Na2SrZrF8 (I-4)
functional: r2SCAN meta-GGA
electron density-of-states effective mass: 40 m_e
CB effective density of states at 300 K: 6.4e+21 cm⁻³
energy offset of the second conduction band from the first: 0.73 eV
hole effective mass: 14 m_e
m_dh*: 20 m_e
N_V (300 K): 2.3e+21 cm⁻³

K2CoS2 (Ibam)
functional: r²SCAN+rVV10
electron density-of-states effective mass: 23 m_e
CB effective density of states at 300 K: 2.8e+21 cm⁻³
CB1–CB2 separation within the CBM spin channel: 0.00 eV
hole effective mass: 3.7 m_e
m_dh*: 9.4 m_e
N_V (300 K): 7.3e+20 cm⁻³

SrUCl6 (R-3)
functional: r²SCAN+U
electron density-of-states effective mass: 23 m_e
CB effective density of states at 300 K: 2.8e+21 cm⁻³
CB1–CB2 separation within the CBM spin channel: 0.00 eV
separation between the spin-up and spin-down conduction band minima: 0.91 eV
hole effective mass: 24 m_e
m_dh*: 13 m_e

K6(SeO5)(SeO4) (P41212)
functional: r2SCAN meta-GGA
electron density-of-states effective mass: 0.60 m_e
CB effective density of states at 300 K: 1.2e+19 cm⁻³
energy offset of the second conduction band from the first: 0.24 eV
m_dh*: 17 m_e
N_V (300 K): 1.7e+21 cm⁻³
energy separation ΔE to the next valence band: 0.00 eV

K8Cr4UO18(NO3)2 (P-1)
functional: r2SCAN meta-GGA
electron density-of-states effective mass: 24 m_e
CB effective density of states at 300 K: 3e+21 cm⁻³
energy offset of the second conduction band from the first: 0.10 eV
m_dh*: 26 m_e
N_V (300 K): 3.3e+21 cm⁻³
energy separation ΔE to the next valence band: 0.00 eV

Ba2Cd2Sb3 (C2/m)
functional: r²SCAN+rVV10
electron density-of-states effective mass: 0.51 m_e
CB effective density of states at 300 K: 9.1e+18 cm⁻³
energy offset of the second conduction band from the first: 0.27 eV
hole effective mass: 0.33 m_e
m_dh*: 0.81 m_e
N_V (300 K): 1.8e+19 cm⁻³

RbSCl3 (P-1)
functional: r²SCAN+rVV10
electron density-of-states effective mass: 8.9 m_e
CB effective density of states at 300 K: 6.6e+20 cm⁻³
energy offset of the second conduction band from the first: 0.12 eV
hole effective mass: 3.5 m_e
m_dh*: 3.3 m_e
N_V (300 K): 1.5e+20 cm⁻³

K2Ge3Br8 (C2/m)
functional: r²SCAN+rVV10
electron density-of-states effective mass: 0.67 m_e
CB effective density of states at 300 K: 1.4e+19 cm⁻³
energy offset of the second conduction band from the first: 0.74 eV
hole effective mass: 3.6 m_e
m_dh*: 6.1 m_e
N_V (300 K): 3.7e+20 cm⁻³

CaLaAl3O7 (Cmm2)
functional: r2SCAN meta-GGA
electron density-of-states effective mass: 0.53 m_e
CB effective density of states at 300 K: 9.8e+18 cm⁻³
energy offset of the second conduction band from the first: 0.43 eV
hole effective mass: 4.2 m_e
m_dh*: 6.6 m_e
N_V (300 K): 4.2e+20 cm⁻³

CmIO5 (C2/c)
functional: r2SCAN meta-GGA
electron density-of-states effective mass: 0.54 m_e
CB effective density of states at 300 K: 1e+19 cm⁻³
CB1–CB2 separation within the CBM spin channel: 1.79 eV
hole effective mass: 5.2 m_e
m_dh*: 8.2 m_e
N_V (300 K): 5.9e+20 cm⁻³

Ba2ZnMoO6 (Fm-3m)
functional: r2SCAN meta-GGA
electron density-of-states effective mass: 3.5 m_e
CB effective density of states at 300 K: 1.7e+20 cm⁻³
energy offset of the second conduction band from the first: 0.63 eV
hole effective mass: 0.98 m_e
m_dh*: 9.5 m_e
N_V (300 K): 7.3e+20 cm⁻³

Rb3Dy2HoO6 (C2/m)
functional: r2SCAN meta-GGA
electron density-of-states effective mass: 1.3 m_e
CB effective density of states at 300 K: 3.7e+19 cm⁻³
energy offset of the second conduction band from the first: 0.90 eV
hole effective mass: 2.3 m_e
m_dh*: 6.7 m_e
N_V (300 K): 4.3e+20 cm⁻³

Na6ZnF8 (Fm-3m)
functional: r2SCAN meta-GGA
electron density-of-states effective mass: 0.58 m_e
CB effective density of states at 300 K: 1.1e+19 cm⁻³
energy offset of the second conduction band from the first: 4.28 eV
hole effective mass: 12 m_e
m_dh*: 25 m_e
N_V (300 K): 3.1e+21 cm⁻³

Na2CdHfO4 (P2/m)
functional: r2SCAN meta-GGA
electron density-of-states effective mass: 0.39 m_e
CB effective density of states at 300 K: 6.1e+18 cm⁻³
energy offset of the second conduction band from the first: 1.02 eV
hole effective mass: 1.4 m_e
m_dh*: 2.9 m_e
N_V (300 K): 1.3e+20 cm⁻³

Hf2Ni2GaBi (I-42d)
functional: r2SCAN meta-GGA
electron density-of-states effective mass: 0.83 m_e
CB effective density of states at 300 K: 1.9e+19 cm⁻³
energy offset of the second conduction band from the first: 0.00 eV
hole effective mass: 0.76 m_e
m_dh*: 2.4 m_e
N_V (300 K): 9.4e+19 cm⁻³

K2AgSnF8 (P-1)
functional: r2SCAN meta-GGA
electron density-of-states effective mass: 21 m_e
CB effective density of states at 300 K: 2.3e+21 cm⁻³
CB1–CB2 separation within the CBM spin channel: 3.04 eV
m_dh*: 17 m_e
N_V (300 K): 1.8e+21 cm⁻³
energy separation to the next valence band of the same spin: 0.60 eV

KLu2F7 (Cmmm)
functional: r2SCAN meta-GGA
electron density-of-states effective mass: 0.58 m_e
CB effective density of states at 300 K: 1.1e+19 cm⁻³
energy offset of the second conduction band from the first: 1.87 eV
hole effective mass: 6.6 m_e
m_dh*: 15 m_e
N_V (300 K): 1.5e+21 cm⁻³

Ba3Rh(CN)3 (P63/m)
functional: r2SCAN meta-GGA
electron density-of-states effective mass: 0.79 m_e
CB effective density of states at 300 K: 1.8e+19 cm⁻³
energy offset of the second conduction band from the first: 0.55 eV
hole effective mass: 1.7 m_e
m_dh*: 4.8 m_e
N_V (300 K): 2.6e+20 cm⁻³

BaCa2As2 (P-3m1)
functional: r²SCAN+rVV10
electron density-of-states effective mass: 1.4 m_e
CB effective density of states at 300 K: 4e+19 cm⁻³
energy offset of the second conduction band from the first: 1.30 eV
hole effective mass: 1.7 m_e
m_dh*: 2.9 m_e
N_V (300 K): 1.2e+20 cm⁻³

AgHgTeI (R3m)
functional: r²SCAN+rVV10
electron density-of-states effective mass: 0.045 m_e
CB effective density of states at 300 K: 2.4e+17 cm⁻³
energy offset of the second conduction band from the first: 1.99 eV
hole effective mass: 0.49 m_e
m_dh*: 1.0 m_e
N_V (300 K): 2.5e+19 cm⁻³

Ni2W(CN)8 (I4/mcm)
functional: r2SCAN meta-GGA
electron density-of-states effective mass: 2.4 m_e
CB effective density of states at 300 K: 9.6e+19 cm⁻³
energy offset of the second conduction band from the first: 0.06 eV
hole effective mass: 1.8 m_e
m_dh*: 1.7 m_e
N_V (300 K): 5.4e+19 cm⁻³

Cs3SbBr2F6 (C2/m)
functional: r2SCAN meta-GGA
electron density-of-states effective mass: 1.1 m_e
CB effective density of states at 300 K: 2.9e+19 cm⁻³
energy offset of the second conduction band from the first: 1.76 eV
hole effective mass: 6.0 m_e
m_dh*: 5.2 m_e
N_V (300 K): 3e+20 cm⁻³

KTiHF6 (P1)
functional: r2SCAN meta-GGA
electron density-of-states effective mass: 33 m_e
CB effective density of states at 300 K: 4.8e+21 cm⁻³
energy offset of the second conduction band from the first: 0.16 eV
hole effective mass: 13 m_e
m_dh*: 17 m_e
N_V (300 K): 1.7e+21 cm⁻³

Rb2Sr2UO6 (C2/m)
functional: r2SCAN meta-GGA
electron density-of-states effective mass: 41 m_e
CB effective density of states at 300 K: 6.5e+21 cm⁻³
energy offset of the second conduction band from the first: 0.72 eV
hole effective mass: 6.4 m_e
m_dh*: 8.8 m_e
N_V (300 K): 6.5e+20 cm⁻³